Computed values

Ag2 K2 Se4 Sn1 [P2/c] by r2SCAN+rVV10 → bulk-to-shear modulus ratio 2.49, speed of longitudinal sound waves 2.97 km s⁻¹, v_t 1.52 km s⁻¹, average sound velocity 1.70 km s⁻¹, Debye temperature 168 K, minimum lattice thermal conductivity κ_min 0.37 W/(m K)
Ge1 Mn2 Se4 [I4̄2m] by r2SCAN+rVV10 → bulk-to-shear modulus ratio 2.43, speed of longitudinal sound waves 3.32 km s⁻¹, v_t 1.71 km s⁻¹, average sound velocity 1.92 km s⁻¹, Debye temperature 193 K, minimum lattice thermal conductivity κ_min 0.43 W/(m K)
Ge2 P2 Sr1 [R3̄m] by r2SCAN+rVV10 → bulk-to-shear modulus ratio 1.22, speed of longitudinal sound waves 5.19 km s⁻¹, v_t 3.25 km s⁻¹, average sound velocity 3.58 km s⁻¹, Debye temperature 381 K, minimum lattice thermal conductivity κ_min 0.83 W/(m K)
B1 Sc6 Te5 [C2/m] by r²SCAN (remark: metallic, and in good metals electrons carry most of the heat) → bulk-to-shear modulus ratio 1.60, speed of longitudinal sound waves 4.57 km s⁻¹, v_t 2.67 km s⁻¹, average sound velocity 2.96 km s⁻¹, Debye temperature 305 K, minimum lattice thermal conductivity κ_min 0.66 W/(m K)
La6PN4 [Cmcm] by r²SCAN (remark: metallic, and in good metals electrons carry most of the heat) → bulk-to-shear modulus ratio 1.83, speed of longitudinal sound waves 4.71 km s⁻¹, v_t 2.65 km s⁻¹, average sound velocity 2.95 km s⁻¹, Debye temperature 317 K, minimum lattice thermal conductivity κ_min 0.73 W/(m K)
Bi3 Ir1 O7 [P1̄] by r²SCAN → bulk-to-shear modulus ratio 1.63, speed of longitudinal sound waves 4.07 km s⁻¹, v_t 2.36 km s⁻¹, average sound velocity 2.62 km s⁻¹, Debye temperature 320 K, minimum lattice thermal conductivity κ_min 0.82 W/(m K)
Pd5 Pt5 Sr2 [Pmmm] by r²SCAN (remark: metallic, and in good metals electrons carry most of the heat) → bulk-to-shear modulus ratio 2.28, speed of longitudinal sound waves 4.35 km s⁻¹, v_t 2.29 km s⁻¹, average sound velocity 2.56 km s⁻¹, Debye temperature 288 K, minimum lattice thermal conductivity κ_min 0.71 W/(m K)
Li₂Cr₂O₇·2H₂O [C2/c] by r²SCAN → bulk-to-shear modulus ratio 1.98, speed of longitudinal sound waves 4.61 km s⁻¹, v_t 2.53 km s⁻¹, average sound velocity 2.82 km s⁻¹, Debye temperature 382 K, minimum lattice thermal conductivity κ_min 1.1 W/(m K)
In1 Ni2 Tb2 [P4/mbm] by r²SCAN (remark: metallic, and in good metals electrons carry most of the heat) → bulk-to-shear modulus ratio 2.24, speed of longitudinal sound waves 3.90 km s⁻¹, v_t 2.07 km s⁻¹, average sound velocity 2.31 km s⁻¹, Debye temperature 254 K, minimum lattice thermal conductivity κ_min 0.61 W/(m K)
C₆H₈BaN₆O₈ [P1̄] by r2SCAN+rVV10 → bulk-to-shear modulus ratio 2.91, speed of longitudinal sound waves 4.21 km s⁻¹, v_t 2.04 km s⁻¹, average sound velocity 2.30 km s⁻¹, Debye temperature 322 K, minimum lattice thermal conductivity κ_min 1.0 W/(m K)
S1 Sn3 Y5 [P6₃/mcm] by r²SCAN (remark: metallic, and in good metals electrons carry most of the heat) → bulk-to-shear modulus ratio 1.37, speed of longitudinal sound waves 4.96 km s⁻¹, v_t 3.01 km s⁻¹, average sound velocity 3.33 km s⁻¹, Debye temperature 334 K, minimum lattice thermal conductivity κ_min 0.69 W/(m K)
CsAcS2 [R-3m] by r2SCAN+rVV10 → bulk-to-shear modulus ratio 1.86, speed of longitudinal sound waves 3.60 km s⁻¹, v_t 2.02 km s⁻¹, average sound velocity 2.24 km s⁻¹, Debye temperature 205 K, minimum lattice thermal conductivity κ_min 0.40 W/(m K)
Hf1 S5 Tb2 [Pnma] by r²SCAN → bulk-to-shear modulus ratio 1.84, speed of longitudinal sound waves 4.89 km s⁻¹, v_t 2.74 km s⁻¹, average sound velocity 3.05 km s⁻¹, Debye temperature 333 K, minimum lattice thermal conductivity κ_min 0.78 W/(m K)
Al4 Fe3 Ru1 [P4/mmm] by r²SCAN (remark: metallic, and in good metals electrons carry most of the heat) → bulk-to-shear modulus ratio 1.65, speed of longitudinal sound waves 6.66 km s⁻¹, v_t 3.86 km s⁻¹, average sound velocity 4.28 km s⁻¹, Debye temperature 546 K, minimum lattice thermal conductivity κ_min 1.5 W/(m K)
B2 Ni5 [C2/c] by r²SCAN (remark: metallic, and in good metals electrons carry most of the heat) → bulk-to-shear modulus ratio 2.90, speed of longitudinal sound waves 6.64 km s⁻¹, v_t 3.23 km s⁻¹, average sound velocity 3.63 km s⁻¹, Debye temperature 518 K, minimum lattice thermal conductivity κ_min 1.7 W/(m K)
Mo2 Nd1 O9 Sb1 [C2/c] by r²SCAN → bulk-to-shear modulus ratio 1.89, speed of longitudinal sound waves 4.15 km s⁻¹, v_t 2.31 km s⁻¹, average sound velocity 2.57 km s⁻¹, Debye temperature 301 K, minimum lattice thermal conductivity κ_min 0.75 W/(m K)
Ge3 Se1 Te4 Y8 [R3̄m] by r2SCAN+rVV10 (remark: metallic, and in good metals electrons carry most of the heat) → bulk-to-shear modulus ratio 1.52, speed of longitudinal sound waves 4.72 km s⁻¹, v_t 2.79 km s⁻¹, average sound velocity 3.09 km s⁻¹, Debye temperature 307 K, minimum lattice thermal conductivity κ_min 0.64 W/(m K)
Ni3 Sc8 [C2/m] by r²SCAN (remark: metallic, and in good metals electrons carry most of the heat) → bulk-to-shear modulus ratio 2.45, speed of longitudinal sound waves 5.38 km s⁻¹, v_t 2.76 km s⁻¹, average sound velocity 3.09 km s⁻¹, Debye temperature 342 K, minimum lattice thermal conductivity κ_min 0.84 W/(m K)
Ru2 Te2 Y7 [Imm2] by r²SCAN (remark: metallic, and in good metals electrons carry most of the heat) → bulk-to-shear modulus ratio 1.93, speed of longitudinal sound waves 4.25 km s⁻¹, v_t 2.35 km s⁻¹, average sound velocity 2.62 km s⁻¹, Debye temperature 260 K, minimum lattice thermal conductivity κ_min 0.55 W/(m K)
MnRuO4 [I41md] by r2SCAN+U → bulk-to-shear modulus ratio 1.92, speed of longitudinal sound waves 7.51 km s⁻¹, v_t 4.16 km s⁻¹, average sound velocity 4.64 km s⁻¹, Debye temperature 639 K, minimum lattice thermal conductivity κ_min 1.9 W/(m K)
post-perovskite NaMgF₃ by r²SCAN → bulk-to-shear modulus ratio 1.85, speed of longitudinal sound waves 6.23 km s⁻¹, v_t 3.49 km s⁻¹, average sound velocity 3.89 km s⁻¹, Debye temperature 522 K, minimum lattice thermal conductivity κ_min 1.5 W/(m K)
Li1 N2 P1 [I4̄2d] by r²SCAN → bulk-to-shear modulus ratio 1.36, speed of longitudinal sound waves 9.90 km s⁻¹, v_t 6.03 km s⁻¹, average sound velocity 6.67 km s⁻¹, Debye temperature 944 K, minimum lattice thermal conductivity κ_min 2.8 W/(m K)
Mn5 Ta4 Ti1 [P4/mmm] by r²SCAN (remark: metallic, and in good metals electrons carry most of the heat) → bulk-to-shear modulus ratio 2.21, speed of longitudinal sound waves 5.46 km s⁻¹, v_t 2.90 km s⁻¹, average sound velocity 3.24 km s⁻¹, Debye temperature 401 K, minimum lattice thermal conductivity κ_min 1.1 W/(m K)
Cr₂GaN MAX phase by r²SCAN (remark: metallic, and in good metals electrons carry most of the heat) → bulk-to-shear modulus ratio 1.37, speed of longitudinal sound waves 6.69 km s⁻¹, v_t 4.07 km s⁻¹, average sound velocity 4.50 km s⁻¹, Debye temperature 591 K, minimum lattice thermal conductivity κ_min 1.6 W/(m K)